[r²SCAN+rVV10] cubic SrO(100)/mullite-type Bi2Al4O9(001) stack: work of separation (WoS) = 0.482 J m-2, shortest interatomic distance across the interface = 2.33 Å, interface dipole Δ = -0.944 eV
[r²SCAN] Ti2V4Al3 (C2/m) (remark: metallic, and in good metals electrons carry most of the heat): ratio of bulk modulus to shear modulus = 1.78, longitudinal wave velocity = 6.74 km s⁻¹, transverse sound velocity = 3.83 km s⁻¹, v_m = 4.25 km s⁻¹, Debye temperature (Θ_D) = 511 K, amorphous limit of the lattice thermal conductivity = 1.3 W/mK
[r²SCAN+rVV10] PtSiBi (R-3m): wavelength of the reflectance dip = 480 nm, minimum reflectance of the dip = 56 %
[r²SCAN with HSE06 band edges] alpha-KHF2, Cu_{i} center: (+2/+1) charge transition level above the VBM = 3.47 eV, (+2/+1) charge transition level below the CBM = 5.92 eV, (+1/0) charge transition level above the VBM = 7.28 eV, (+1/0) charge transition level below the CBM = 2.12 eV, (0/−1) charge transition level above the VBM = 7.35 eV, (0/−1) charge transition level below the CBM = 2.05 eV